According to PET-MAD-S 1.6+D3(BJ) (machine-learned potential), Lu$_{2}$BeP$_{2}$S (P-6m2, No. 187) has a conventional cell volume (6 atoms) of 137.1 Å³ and a volume per atom of 22.86 Å³. According to SevenNet-l3i5 (machine-learned potential), D023 MnPd3 (I4/mmm) has a unit-cell volume (16 atoms) of 244.5 Å³ and a volume per atom of 15.28 Å³. According to hybrid DFT (HSE06), Mo$_{2}$MgO$_{4}$ (Fd-3m, No. 227) has a cell volume V (Z = 8) of 651.8 Å³ and a volume per atom of 11.64 Å³. According to DFT-PBEsol, InNbO4 (I41/a) has a cell volume of 273.6 Å³ and a number of atoms in the cell of 24. According to DFT (r2SCAN), Mg12Zn2InGa3 (P-6) has a volume of the conventional unit cell of 358.9 Å³ and a number of formula units Z of 1. According to r²SCAN+rVV10, C$_{5}$FeO$_{5}$ (C2/c, No. 15) has a unit cell volume (44 atoms) of 647.4 Å³. According to DFT-PBEsol, CuAlSSe (Cc) has a volume of the conventional unit cell of 315.5 Å³ and a number of atoms in the cell of 16. According to r²SCAN+rVV10, Ca$_{2}$SrAs$_{2}$P (Amm2, No. 38) has a cell volume (24 atoms) of 642.4 Å³. At the LAK level, CdBeSe$_{2}$ (P-4m2, No. 115) shows a unit-cell volume of 93.75 Å³, a number of formula units Z of 1 and a volume per atom of 23.44 Å³. According to DFT (r2SCAN), Cd$_{3}$ZnS$_{4}$ (P-43m, No. 215) has a volume of the unit cell of 191.2 Å³, a number of atoms in the cell of 8 and a volume per atom of 23.90 Å³. At the r²SCAN+U+rVV10 level, VNa$_{3}$K$_{3}$Cl$_{8}$ (R-3m, No. 166) shows a cell volume V (hexagonal axes) of 1186 Å³, a number of formula units Z of 3 and a volume per atom of 26.36 Å³. At the HSE06+D3 level, Pb$_{2}$Li$_{2}$S$_{3}$ (R-3m, No. 166) shows a unit-cell volume (hexagonal axes, 21 atoms) of 438.1 Å³. According to r²SCAN+SOC, Ag$_{2}$CdSc (P4mm, No. 99) has a unit cell volume (4 atoms) of 77.30 Å³ and a volume per atom of 19.33 Å³. According to PET-MAD-S 1.6 (machine-learned potential), Al$_{2}$Zr$_{2}$HfN$_{5}$ (R-3m, No. 166) has a cell volume (hexagonal axes, 30 atoms) of 318.0 Å³ and a volume per atom of 10.60 Å³. According to DFT (r2SCAN), ZrHfCa$_{2}$As$_{4}$ (P2/m, No. 10) has a cell volume V (8 atoms) of 183.4 Å³ and a volume per atom of 22.92 Å³. At the HSE06+D3 level, IOF$_{5}$ (I4, No. 79) shows a volume of the unit cell (14 atoms) of 237.7 Å³ and a volume per atom of 16.98 Å³. According to r²SCAN+rVV10, SrZn2P2 (P-3m1) has a unit cell volume of 101.2 Å³ and a number of formula units Z of 1. According to r²SCANh, Sc2IrO6 (P-31m) has a unit cell volume of 99.90 Å³ and a number of formula units Z of 1. According to DFT (LDA), Ga$_{2}$ZnAuLa (I-4m2, No. 119) has a unit cell volume of 191.9 Å³, a number of formula units Z of 2 and a volume per atom of 19.19 Å³. According to PET-OMat-S (machine-learned potential), BeLiN (P6$_{3}$/mmc, No. 194) has a cell volume (6 atoms) of 47.10 Å³. According to PET-MAD-S 1.6 (machine-learned potential), Al$_{4}$NbHf (F-43m, No. 216) has a cell volume V of 390.6 Å³ and a number of formula units Z of 4. According to hybrid DFT (HSE06), Y8Ru2CoNi (P422) has a volume of the unit cell (Z = 1) of 289.0 Å³. According to DFT-PBEsol, anti-CdI2-type Ti$_{2}$O (P-3m1, No. 164) has a unit cell volume (Z = 1) of 35.67 Å³. At the DFT (r2SCAN) level, Ir$_{2}$MnW (Pmma, No. 51) shows a unit cell volume of 114.8 Å³, a number of formula units Z of 2 and a volume per atom of 14.35 Å³. At the DFT (r2SCAN) level, Ni$_{2}$CoSi$_{6}$ (Immm, No. 71) shows a unit cell volume of 228.6 Å³ and a number of atoms in the cell of 18. According to DFT-PBEsol, PtCdH$_{6}$ (R-3, No. 148) has a unit cell volume (hexagonal axes) of 214.2 Å³ and a number of atoms in the cell of 24. According to PET-MAD-S 1.6 (machine-learned potential), ζ′-SnAu$_{5}$ has a unit cell volume (hexagonal axes) of 335.1 Å³ and a number of atoms in the cell of 18. According to DFT (r2SCAN), PbVAsO6 (P312) has a cell volume V of 114.7 Å³, a number of atoms in the cell of 9 and a volume per atom of 12.74 Å³. At the DFT (r2SCAN) level, V$_{8}$Ti$_{3}$Zr (Cm, No. 8) shows a cell volume V of 372.7 Å³ and a number of formula units Z of 2. According to DFT (r2SCAN), ZnBa$_{2}$TeO$_{6}$ (Fm-3m, No. 225) has a unit cell volume (40 atoms) of 540.5 Å³ and a volume per atom of 13.51 Å³. At the DFT-PBEsol level, RuHf$_{6}$S (P-1, No. 2) shows a volume of the unit cell of 157.4 Å³ and a number of atoms in the cell of 8. At the r²SCAN+rVV10 level, Hf$_{2}$GaSbTe$_{2}$ (P-4m2, No. 115) shows a unit cell volume of 134.5 Å³, a number of formula units Z of 1 and a volume per atom of 22.42 Å³.